DFT results

1. RbTmO2 (R-3m), Rb on Tm's site: r²SCAN with HSE06 band edges (remark: further charges may be stable) number of unpaired spins in the -1 charge state (4f electrons not counted) 1, number of unpaired spins in the -2 charge state (4f electrons not counted) 0.00